At the r2SCAN+D3(BJ) level, gamma-indium(II) selenide shows a conventional cell volume (hexagonal axes) of 354.9 Å³ and a number of formula units Z of 6. According to GGA-PBEsol, LaAgTi2O6 [P4/mmm] has a conventional cell volume (10 atoms) of 115.6 Å³. According to PET-OMAD-S (machine-learned potential), Al2As3B [Imm2] has a conventional cell volume of 234.2 Å³, a number of atoms in the cell of 12 and a volume per atom of 19.52 Å³. According to r²SCAN, In3N5Y2 [R3m] has a conventional cell volume (hexagonal axes, 30 atoms) of 462.9 Å³ and a volume per atom of 15.43 Å³. According to r2SCAN+rVV10, BiCdSb [C2] has a conventional cell volume of 368.9 Å³, a number of formula units Z of 4 and a volume per atom of 30.74 Å³. According to SevenNet-0+D3(BJ) (machine-learned potential), BiCl6LiNa2 [R3] has a conventional cell volume (hexagonal axes) of 738.7 Å³, a number of formula units Z of 3 and a volume per atom of 24.62 Å³. At the r²SCAN level, HfGe [Pnma] shows a conventional cell volume of 145.2 Å³ and a number of formula units Z of 4. According to PBE+D3, AsNb2Rb3Se11 [Cc] has a conventional cell volume (Z = 4) of 1935 Å³. According to HSE, Ba6MgS8Zn [R32] has a conventional cell volume (hexagonal axes, 48 atoms) of 1417 Å³ and a volume per atom of 29.53 Å³. According to GGA-PBEsol, Ti3V [Cmcm] has a conventional cell volume (16 atoms) of 251.3 Å³. According to r²SCAN, Li5O5Sb [C2/c] has a conventional cell volume (88 atoms) of 850.1 Å³. According to GGA-PBE, O4TaW [Cmmm] has a conventional cell volume of 139.7 Å³ and a number of atoms in the cell of 12. At the GGA-PBEsol level, Ag2BiBr3Cl3Na [P1] shows a conventional cell volume (10 atoms) of 274.5 Å³ and a volume per atom of 27.45 Å³. According to HSE, Mg4Mn4SnSi2Ge [I4mm] has a conventional cell volume of 462.2 Å³ and a number of formula units Z of 2. According to r²SCAN, Li2Ni5Si [Pbam] has a conventional cell volume of 166.1 Å³, a number of formula units Z of 2 and a volume per atom of 10.38 Å³. According to GGA-PBEsol, Ag3CuS8Sb4 [Pm] has a conventional cell volume of 350.4 Å³ and a number of atoms in the cell of 16. At the GGA-PBEsol level, AlIn4N2Sb3 [R3m] shows a conventional cell volume (hexagonal axes, Z = 3) of 744.0 Å³. At the GGA-PBEsol level, Cr3Li2O8Se [R-3m] shows a conventional cell volume (hexagonal axes, Z = 3) of 429.8 Å³. According to r²SCAN, CuCdAlTe3 [Cc] has a conventional cell volume (24 atoms) of 715.4 Å³. At the PET-OMat-S (machine-learned potential) level, GaH5K2 [P4/mmm] shows a conventional cell volume of 126.7 Å³ and a number of formula units Z of 1. According to GGA-PBEsol, LiNbPtZn [F-43m] has a conventional cell volume (16 atoms) of 228.7 Å³. According to r²SCAN, BCd3O7P [Cm] has a conventional cell volume (Z = 4) of 632.7 Å³. At the GGA-PBEsol level, AgNiRhRu [Cmm2] shows a conventional cell volume of 109.7 Å³ and a number of atoms in the cell of 8. At the r²SCAN level, AgO2Pd [Pmmm] shows a conventional cell volume of 54.51 Å³ and a number of atoms in the cell of 4.